Computed values

When Gd2O3 (P6/mmm) is calculated with PET-OMat-S+D3(BJ) (machine-learned potential), the conventional cell volume (Z = 1) is 97.59 Å³ and the volume per atom is 19.52 Å³.

We ran DFT-PBEsol on KIrS2 (P-3m1) and found that its conventional cell volume is 79.67 Å³ and its number of atoms in the cell is 4.

When EuVO4 (I41/amd) is calculated with r²SCAN+rVV10, the conventional cell volume (Z = 4) is 330.5 Å³.

When LaCaPS (R-3m) is calculated with DFT-PBEsol, the conventional cell volume (hexagonal axes) is 630.7 Å³ and the number of atoms in the cell is 24.